DFT results

formula & space group & method & result \\
\hline
GaNb4S8 & F-43m & vdW-DF-cx & cell volume V 983.3 Å³; number of formula units Z 4; volume per atom 18.91 Å³ \\
Ti2C & Fd-3m & MACE-MPA-0 (machine-learned potential) & cell volume V 637.9 Å³; number of atoms in the cell 48 \\
perovskite AlTi3N & - & MACE-MPA-0+D3(BJ) (machine-learned potential) & cell volume (Z = 1) 67.84 Å³ \\
ZrPd2O6 & P-31m & MS2 & volume of the conventional unit cell (Z = 1) 101.6 Å³ \\
GaAl2PN2 & Cm & PBE & unit-cell volume (Z = 2) 166.7 Å³; volume per atom 13.89 Å³ \\
MgSnO2 & P4mm & LDA & volume of the conventional unit cell 68.04 Å³; number of atoms in the cell 4 \\
Pt2HfSe6 & C2/m & PBE+D3(BJ) & cell volume 394.7 Å³; number of atoms in the cell 18; volume per atom 21.93 Å³ \\
IrCoTi2La & Cmcm & PBEsol & volume of the conventional unit cell 365.1 Å³; number of formula units Z 4 \\
B1 CdTe & - & PET-OMat-S (machine-learned potential) & conventional cell volume 230.9 Å³; number of formula units Z 4 \\
Cd3TeSe2 & Imm2 & r2SCAN+rVV10 & unit-cell volume 364.1 Å³; number of formula units Z 2; volume per atom 30.34 Å³ \\
GaCd2PN4 & Pmn2_1 & HSE06 & cell volume V 196.4 Å³; number of formula units Z 2 \\
YCaH3F & R3m & r2SCAN & conventional cell volume (hexagonal axes) 227.5 Å³; number of atoms in the cell 18; volume per atom 12.64 Å³ \\